{"formula": "RbAuTe", "sg": "Pmma", "xc": "PBE", "volume of the unit cell (Z = 2) [Å³]": 232.7}
{"formula": "CdIn2SiAs4", "sg": "I-42m", "xc": "r²SCAN", "cell volume V (16 atoms) [Å³]": 418.7}
{"formula": "PbAs2O6", "sg": "P-31m", "xc": "HSEsol", "unit-cell volume [Å³]": 111.5, "number of formula units Z": 1}
{"formula": "SnHgSe2", "sg": "P-4m2", "xc": "PET-OMAD-S (machine-learned potential)", "conventional cell volume (Z = 1) [Å³]": 131.6}
{"formula": "CdZn2Te3", "sg": "P3m1", "xc": "r²SCAN", "unit cell volume [Å³]": 182.7, "number of atoms in the cell": 6, "volume per atom [Å³]": 30.46}
{"formula": "W2Te3S", "sg": "R3m", "xc": "r²SCAN+rVV10", "unit cell volume (hexagonal axes) [Å³]": 868.0, "number of formula units Z": 6}
{"formula": "SrAlPt2Ga4", "sg": "Amm2", "xc": "PET-OMat-S (machine-learned potential)", "volume of the unit cell (16 atoms) [Å³]": 308.4}
{"formula": "Nb9Se2S2", "sg": "C2/m", "xc": "r²SCAN", "unit cell volume (78 atoms) [Å³]": 1500, "volume per atom [Å³]": 19.23}
{"formula": "Co2AlRu3Cu2", "sg": "I4mm", "xc": "PBEsol", "cell volume [Å³]": 195.3, "number of formula units Z": 2}
{"formula": "InGa5Bi6", "sg": "P3m1", "xc": "MACE-MPA-0+D3(BJ) (machine-learned potential)", "conventional cell volume (12 atoms) [Å³]": 387.0, "volume per atom [Å³]": 32.25}
{"formula": "scheelite-type CsTcO4", "sg": "I41/a", "xc": "r²SCAN", "unit-cell volume (Z = 4) [Å³]": 510.7}
{"formula": "AgAlSnSe4", "sg": "Imma", "xc": "HSE06", "volume of the conventional unit cell [Å³]": 673.4, "number of formula units Z": 4}
{"formula": "Ir5Cd", "sg": "P4/mmm", "xc": "PET-OMat-S (machine-learned potential)", "unit cell volume [Å³]": 92.06, "number of formula units Z": 1}
{"formula": "Y4AuC2Bi", "sg": "P-6m2", "xc": "r²SCAN", "cell volume (8 atoms) [Å³]": 174.1}
{"formula": "Cs3LaSc2S6", "sg": "Cm", "xc": "WC", "unit cell volume [Å³]": 651.4, "number of atoms in the cell": 24}
{"formula": "Mn2CoNi2PtAl2", "sg": "P-4m2", "xc": "r²SCAN", "conventional cell volume (8 atoms) [Å³]": 101.3}
{"formula": "OsPdAs4", "sg": "Fdd2", "xc": "r²SCAN+rVV10", "unit cell volume (Z = 8) [Å³]": 857.3, "volume per atom [Å³]": 17.86}
{"formula": "Ti4CoCuAl4", "sg": "Amm2", "xc": "EAM (force field)", "remark": "doubtful: it relaxed to a cell whose proportions differ from the given one's by over 8%", "unit-cell volume [Å³]": 322.1, "number of formula units Z": 2}
{"formula": "Li4TiO4", "sg": "Cmcm", "xc": "PBEsol", "cell volume (Z = 4) [Å³]": 355.5}
{"formula": "SrRuO4", "sg": "I41/a", "xc": "PBE", "unit cell volume [Å³]": 363.4, "number of atoms in the cell": 24, "volume per atom [Å³]": 15.14}
{"formula": "ReRu3", "sg": "P63/mmc", "xc": "SevenNet-0 (machine-learned potential)", "unit cell volume (Z = 2) [Å³]": 113.5, "volume per atom [Å³]": 14.18}
{"formula": "Y2NH2", "sg": "P-3m1", "xc": "PBE", "volume of the unit cell (5 atoms) [Å³]": 63.90}
{"formula": "Li2BeO2", "sg": "P3221", "xc": "r²SCAN", "cell volume V [Å³]": 113.4, "number of atoms in the cell": 15, "volume per atom [Å³]": 7.560}
{"formula": "FeMo2O6", "sg": "P42/mnm", "xc": "r²SCAN", "unit cell volume [Å³]": 192.6, "number of atoms in the cell": 18}
{"formula": "chalcopyrite ZnGeAs2", "sg": "I-42d", "xc": "r²SCAN", "cell volume V (16 atoms) [Å³]": 360.5, "volume per atom [Å³]": 22.53}
{"formula": "Cu2NbO4F", "sg": "P21/c", "xc": "r²SCAN+U+rVV10", "cell volume [Å³]": 373.8, "number of atoms in the cell": 32, "volume per atom [Å³]": 11.68}
{"formula": "CBr3F", "sg": "Pnma", "xc": "r²SCAN+D3(BJ)", "cell volume [Å³]": 521.0, "number of formula units Z": 4, "volume per atom [Å³]": 26.05}
{"formula": "Cs2AgBiI2Br4", "sg": "I4/mmm", "xc": "PBEsol", "cell volume V [Å³]": 750.3, "number of atoms in the cell": 20}
{"formula": "CuAgHgSiS4", "sg": "I-4", "xc": "LDA", "volume of the unit cell [Å³]": 313.5, "number of atoms in the cell": 16, "volume per atom [Å³]": 19.59}
{"formula": "KNaNi2F6", "sg": "Pmn21", "xc": "r²SCAN", "cell volume [Å³]": 243.4, "number of formula units Z": 2}
{"formula": "NaZn2GaO4", "sg": "I-42m", "xc": "PBEsol+U", "unit cell volume [Å³]": 197.4, "number of atoms in the cell": 16}
{"formula": "Mg2TeSe", "sg": "R3m", "xc": "r²SCAN+rVV10", "cell volume (hexagonal axes) [Å³]": 354.7, "number of atoms in the cell": 12}